Compound & Space group & Method & Remark & Result \\
\hline
AuNiY & P2₁/c, monoclinic & MACE-MPA-0 (machine-learned potential) & - & conventional cell volume (12 atoms) 230.0 Å³ \\
Al₄Ni₂TaTi & Pmm2, orthorhombic & PBEsol & - & cell volume V 114.0 Å³; number of atoms in the cell 8 \\
Hg₃Mg₄P₁₆PbSi₈ & I4̄, tetragonal & r2SCANh & - & volume of the unit cell 1364 Å³; number of formula units Z 2; volume per atom 21.32 Å³ \\
O₂PtZn & P4₁2₁2, tetragonal & r²SCAN & - & unit cell volume (16 atoms) 195.7 Å³ \\
Au₃Ga₂Sr & P6/mmm, hexagonal & r²SCAN & - & volume of the conventional unit cell 124.0 Å³; number of formula units Z 1 \\
Al4NPAs2 & Cm & PBE & - & unit cell volume 302.6 Å³; number of formula units Z 2 \\
Ru₂TaZr & P4/mmm, tetragonal & HSE06 & - & unit cell volume (Z = 1) 65.47 Å³ \\
hcp Sc & P6₃/mmc, hexagonal & MACE-MPA-0 (machine-learned potential) & - & unit-cell volume (2 atoms) 48.63 Å³ \\
spinel Al₅CuS₈ & - & r2SCAN+rVV10 & - & conventional cell volume (Z = 4) 978.9 Å³; volume per atom 17.48 Å³ \\
Br₉Ca₂Cs₃Tl & P3̄m1, trigonal & r2SCAN+rVV10 & - & cell volume V 556.5 Å³; number of atoms in the cell 15 \\
N₆Si₂Sr₅ & C2/c, monoclinic & r²SCAN & - & cell volume V 862.7 Å³; number of formula units Z 4 \\
Ba₂BiNRh & P4/mmm, tetragonal & r2SCAN+rVV10 & - & conventional cell volume 138.1 Å³; number of formula units Z 1; volume per atom 27.61 Å³ \\
SrSe & F-43m & r2SCAN+rVV10 & - & cell volume (Z = 4) 328.3 Å³ \\
LaO₄Ta & P2/c, monoclinic & vdW-DF-C09 & - & cell volume 163.6 Å³; number of formula units Z 2 \\
InGaAsSb & Cm & r2SCAN+D3(BJ)-ATM & - & unit cell volume 453.5 Å³; number of formula units Z 4 \\
Li4Mn3NiO8 & R-3m & PBEsol & not the ground state & unit-cell volume (hexagonal axes) 395.4 Å³; number of atoms in the cell 48 \\